First-principles data

Formula  Symmetry  Functional  Result
Sr5La3Mn4W4O24  P1  r2SCAN+U  depth of the other spin channel's band edge below the valence band maximum 0.44 eV; opposite-spin CBM relative to the overall CBM 0.24 eV
Al<sub>4</sub>AsS<sub>3</sub>  #139  HSE06 hybrid DFT  lowest zone-center optical phonon frequency (negative if imaginary) 70.84 cm-1
Cs3HTe  Pm-3m  r2SCAN+rVV10  energy spacing of the two uppermost valence bands 0.00 eV
Hf6RuIn2  P-62m  r2SCAN meta-GGA  11 component of the elastic stiffness tensor in Voigt notation 168 GPa; 12 component of the elastic stiffness tensor in Voigt notation 108 GPa; 13 component of the elastic stiffness tensor in Voigt notation 79.9 GPa; 33 component of the elastic stiffness tensor in Voigt notation 179 GPa; 44 component of the elastic stiffness tensor in Voigt notation 71.8 GPa
SnY<sub>6</sub>Te<sub>5</sub>  #12  r2SCAN+rVV10  ratio of absorption cross-section to particle volume for a small sphere suspended in water at wavelengths of 400 to 700 nm 17 μm²/μm³; ratio of absorption cross-section to particle volume for a small sphere suspended in water at wavelengths of 700 to 1350 nm 20 μm²/μm³
Pd<sub>9</sub>Nb<sub>2</sub>Sb  #123  r2SCAN meta-GGA  imaginary dielectric function ε<sub>2</sub> (interband only) at 0.5 eV 51; imaginary dielectric function ε<sub>2</sub> (interband only) at 0.75 eV 63; imaginary dielectric function ε<sub>2</sub> (interband only) at 1 eV 40; imaginary dielectric function ε<sub>2</sub> (interband only) at 1.25 eV 41; imaginary dielectric function ε<sub>2</sub> (interband only) at 1.5 eV 42; imaginary dielectric function ε<sub>2</sub> (interband only) at 2 eV 35
Ni<sub>4</sub>ZrSc<sub>3</sub>  #166  r2SCAN meta-GGA  average volume per atom 15.8 Å³ per atom
Ge<sub>3</sub>Te<sub>2</sub>Se  #156  r2SCAN meta-GGA  refractive index for light polarized perpendicular to the c axis 6.004; index of refraction for c-polarized light 5.345
AlZn<sub>3</sub>Ba<sub>4</sub>  #25  r2SCAN meta-GGA  44 component of the elastic stiffness tensor in Voigt notation 11.4 GPa; 55 component of the elastic stiffness tensor in Voigt notation 6.6 GPa; 66 component of the elastic stiffness tensor in Voigt notation 7.9 GPa
GaAgO<sub>2</sub>  #122  r2SCAN meta-GGA  largest ω<sub>LO</sub> among the polar modes 730 cm-1
afwillite (Ca<sub>3</sub>Si<sub>2</sub>O<sub>6</sub>(OH)<sub>2</sub>·2H<sub>2</sub>O)  -  r2SCAN meta-GGA  44 component of the elastic stiffness tensor in Voigt notation 24.9 GPa; 55 component of the elastic stiffness tensor in Voigt notation 26.9 GPa; 66 component of the elastic stiffness tensor in Voigt notation 39.1 GPa; 15 component of the elastic stiffness tensor in Voigt notation 9.2 GPa; 25 component of the elastic stiffness tensor in Voigt notation 8.6 GPa; 35 component of the elastic stiffness tensor in Voigt notation 3.1 GPa
TlBe<sub>2</sub>Zr<sub>2</sub>  #65  r2SCAN meta-GGA  principal component of the electric field gradient at the zirconium site 0.94 ×10²¹ V/m²; asymmetry parameter of the electric field gradient at Zr 0.28; magnitude of C<sub>Q</sub>(Zr) 3.98 MHz; frequency of the uppermost Zr NQR line 1.18 MHz; principal component of the electric field gradient at the beryllium site 0.27 ×10²¹ V/m²; asymmetry parameter of the electric field gradient at Be 0.04
AlAg<sub>6</sub>MgBa<sub>2</sub>  #166  r2SCAN meta-GGA  average volume per atom 26.0 Å³ per atom
Ru2NiSi  P4/mmm  r2SCAN meta-GGA  reflectance at a wavelength of 450 nm 53 %; reflectance at a wavelength of 550 nm 53 %; reflectance at a wavelength of 633 nm 58 %; reflectance at a wavelength of 650 nm 59 %
Li2B2O4(OH)4  P21/c  r2SCAN+rVV10  magnitude of C<sub>Q</sub>(B) 0.440 MHz; frequency of the uppermost B NQR line 0.226 MHz
Cr<sub>5</sub>Ge<sub>3</sub>  #140  r2SCAN meta-GGA  net spin moment 0.00 Bohr magnetons per atom